DFT results

| compound | space group | system | theory | result |
|---|---|---|---|---|
| breyite (CaSiO3) | P-1 | interstitial O, in the growth that favours it most | r2SCAN with HSE06 band edges | formation energy with Fermi level in mid gap 2.20 eV |
| Sr2ScInTe5 | #36 | - | r2SCAN+rVV10 | energy of formation -1.41 eV per atom |
| C34H26Co2N8O10 | #2 | - | r2SCAN+rVV10 | elastic constant (C11) 54.0 GPa; elastic constant (C12) 27.9 GPa; elastic constant (C13) 31.7 GPa; elastic constant (C22) 38.1 GPa; elastic constant (C23) 21.7 GPa; elastic constant (C33) 55.8 GPa |
| Nb2MnSi2 | #12 | - | DFT (r2SCAN) | mean Bader charge (Nb) 0.96 e; mean Bader charge (Mn) -0.02 e; mean Bader charge (Si) -0.95 e |
| La2MgIr2 | #15 | - | DFT (r2SCAN) | absorption of a small sphere in water (400 to 700 nm) 13 μm²/μm³; absorption of a small sphere in water (700 to 1350 nm) 4.9 μm²/μm³ |
| TlAsTe2 | #160 | - | r2SCAN+rVV10 | energy above hull 23 meV/atom; cohesive energy 2.72 eV/atom; density 7.30 g/cm³; formation energy with spin-orbit coupling -0.090 eV/atom |
| CuAlS2 (110)/Cu2SiS3 (010) interface | - | - | r2SCAN+rVV10 with HSE06 band edges | valence offset (film less substrate) -0.701 eV; conduction offset (film less substrate) -0.0713 eV |
| Zr5Ge3O | P63/mcm | - | DFT (r2SCAN) | quadrupole coupling size (O) 0.432 MHz; highest NQR line (O) 0.130 MHz |
| BaPdCu2Ga4 | #166 | - | DFT (r2SCAN) | interband ε2 (3 eV) 11; interband ε2 (5 eV) 6.8 |
| SrCa2PuO6 | R3 | - | hybrid DFT (HSE06) | calculated band gap 2.76 eV |
| Y2HfP3 | #139 | - | DFT (r2SCAN) | nearest neighbours (Hf–P) 2.64 Å; nearest neighbours (Y–P) 2.75 Å |
| MnBC5O5Cl2 | #43 | - | r2SCAN+U+rVV10 | shear modulus 3.9 GPa; Young's modulus 10.5 GPa; Poisson ratio 0.34; density 2.02 g/cm³; hydrostatic bulk modulus 10.8 GPa; universal anisotropy index 9.9 |
| Mg2Zn3S4Te | R3m | - | hybrid DFT (HSE06) | calculated smallest direct gap 1.166 eV |
| Ti2VIr | #123 | - | DFT (r2SCAN) | absorption of a small sphere in water (400 to 700 nm) 11 μm²/μm³; absorption of a small sphere in water (700 to 1350 nm) 3.8 μm²/μm³ |
| VMoF6 | R-3 | - | r2SCAN+U and HSE06 | static permittivity 5.5 |
| Sr2NiPtN | #123 | - | DFT (r2SCAN) | plasma frequency 3.24 eV; rms Fermi velocity 4.91 ×10⁵ m/s; resistivity times mean free path 23.3 ×10⁻¹⁶ Ω m²; lowest plasma frequency 1.43 eV; highest plasma frequency 5.23 eV; resistivity times mean free path along best axis 9.10 ×10⁻¹⁶ Ω m² |